Calculated properties

Q: What does DFT-r2SCAN give for Gd6MoO12 in R-3?
A: The unit-cell volume (hexagonal axes, 57 atoms) is 801.4 Å³.

Task: estimate the r2SCAN+rVV10 result for NbCrMo in Imma.
Answer: unit-cell volume (12 atoms) 184.2 Å³ and volume per atom 15.35 Å³

Task: estimate the r2SCAN+rVV10 result for Na2MgHf2Te6 in C2/m.
Answer: unit-cell volume (22 atoms) 665.7 Å³ and volume per atom 30.26 Å³

Q: What does DFT-r2SCAN give for YAgSe₂ in P2/m?
A: The unit-cell volume is 210.6 Å³ and the number of atoms in the cell is 8.